{"compound": "cubic perovskite SrNbO3", "method": "DFT-PBEsol", "volume of the conventional unit cell (5 atoms) [Å³]": 64.62, "volume per atom [Å³]": 12.92}
{"compound": "RbAsH4", "space_group": "C2", "method": "DFT-PBEsol", "volume of the conventional unit cell [Å³]": 205.8, "number of atoms in the cell": 12, "volume per atom [Å³]": 17.15}
{"compound": "W2MoO9", "space_group": "Cmmm", "method": "PET-OMat-S (machine-learned potential)", "volume of the conventional unit cell [Å³]": 371.9, "number of atoms in the cell": 24}
{"compound": "Hf2AlC MAX phase", "space_group": "P63/mmc", "method": "PET-MAD-S 1.6 (machine-learned potential)", "volume of the conventional unit cell [Å³]": 130.5, "number of formula units Z": 2}